Simulation summary

* Bi2TiO5 (C2/c): r2SCAN shifted to the HSE06 gap direct absorption onset at α = 1 μm⁻¹ 4.19 eV, calculated energy difference ΔE (absorption onset minus band gap) 0.13 eV, direct absorption onset at α = 10 μm⁻¹ 4.51 eV, direct contribution to the absorption coefficient at 589 nm 0.00 per μm, limiting efficiency of a 0.5-micrometre-thick solar cell based on the direct absorption spectrum 0.0 %
* Ba4La2RuSbO12 (C2/m): r2SCAN electron density-of-states effective mass 4.8 mₑ, effective density of states in the conduction band at 300 K 2.6e+20 cm^-3, splitting between the lowest CB and the next like-spin CB 0.15 eV, effective mass (holes) 4.6 mₑ, m_dh* 7.3 mₑ, effective valence band density of states (300 K) 5e+20 cm^-3